{"compound": "Sr3ZnO4", "space_group": "I-42m", "method": "DFT-r2SCAN", "conventional cell volume [Å³]": 265.8, "number of atoms in the cell": 16}
{"compound": "CdTe5", "space_group": "Pmna, No. 53", "method": "PBE+D3(BJ)", "unit cell volume [Å³]": 374.2, "number of formula units Z": 2}
{"compound": "GaNbO4", "space_group": "I4_1md, No. 109", "method": "r2SCAN+rVV10", "unit cell volume [Å³]": 259.0, "number of formula units Z": 4}
{"compound": "In2Ga2S3Te", "space_group": "Pm", "method": "PET-OMat-S (machine-learned potential)", "remark": "doubtful: it relaxed to a cell whose proportions differ from the given one's by over 8%", "cell volume [Å³]": 220.2, "number of atoms in the cell": 8, "volume per atom [Å³]": 27.52}
{"compound": "L12 MnNi3", "method": "DFT-PBE", "volume of the unit cell [Å³]": 45.35, "number of formula units Z": 1}
{"compound": "B2 ScMg", "space_group": "Pm-3m, No. 221", "method": "DFT-r2SCAN", "cell volume [Å³]": 46.58, "number of formula units Z": 1}
{"compound": "In2AlSbAs2", "space_group": "I-4m2, No. 119", "method": "DFT-r2SCAN", "unit-cell volume [Å³]": 341.5, "number of formula units Z": 2}
{"compound": "SnGeSe2", "space_group": "R-3m, No. 166", "method": "PET-OMAD-S (machine-learned potential)", "volume of the unit cell (hexagonal axes) [Å³]": 570.5, "number of formula units Z": 6}
{"compound": "TiO2-II", "space_group": "Pbcn", "method": "DFT-r2SCAN", "remark": "doubtful: two programs disagree under PBEsol", "unit-cell volume (12 atoms) [Å³]": 122.6}
{"compound": "NaLaS2", "space_group": "P-3m1, No. 164", "method": "DFT-r2SCAN", "unit-cell volume [Å³]": 310.6, "number of atoms in the cell": 12}
{"compound": "SrGeSe2", "space_group": "Cc, No. 9", "method": "r2SCAN+rVV10", "volume of the unit cell (16 atoms) [Å³]": 458.9}
{"compound": "Hf3TiO8", "space_group": "Immm, No. 71", "method": "MACE-MPA-0+D3(BJ) (machine-learned potential)", "volume of the unit cell [Å³]": 289.0, "number of formula units Z": 2, "volume per atom [Å³]": 12.04}